Computed values

monoclinic C6H6O4 (P21, monoclinic)
functional: PBEsol+D3
computed band-gap energy: 3.36 eV

Co(0001)/orthorhombic perovskite-type CaTiO3(001) stack
functional: r2SCAN+rVV10
remark: this method failed a lab check: a work of adhesion's change between two substrates
separation work: 1.33 J m⁻²
W_adh (upper limit 2 × metal surface energy): 1.33 J m⁻²
Young contact angle θ_Y: 119 °

trigonal CaPdPO6 (P312, trigonal), -1.2% (0001) biaxial strain
functional: TM
volume per atom: 11.3 Å^3/atom

Ti2WIn (P4/mmm), +3% uniaxial strain along [110], other dimensions held
functional: GGA-PBEsol
DOS near E_F (about ±0.2 eV): 0.667 states/eV per atom
avg. Fermi velocity v_F: 3.260 10⁵ m/s
E(ε) − E(0): 12.16 meV/atom
σ (uniaxial, tension positive): 7.409 GPa

Cu6MgO8 (Fm-3m)
functional: r²SCAN
ε_2^inter(0.5 eV): 18
ε_2^inter(0.75 eV): 14
ε_2^inter(1 eV): 8.2
ε_2^inter(1.25 eV): 3.2
ε_2^inter(1.5 eV): 4.0
ε_2^inter(2 eV): 5.9

orthorhombic InGa2AlAs4 (Amm2, orthorhombic)
functional: SCAN+rVV10
computed minimum direct energy gap: 0.647 eV

monoclinic Tl2AcNpSe4 (P2/m, monoclinic)
functional: r2SCAN+rVV10
average Bader volume of Tl: 32.3 Å3
average Bader volume of Ac: 25.6 Å3
average Bader volume of Np: 22.8 Å3
average Bader volume of Se: 35.7 Å3

hexagonal Sr4Nb2O9 (P63/m, hexagonal)
functional: G0W0 with spin-orbit coupling
computed band-gap energy: 6.29 eV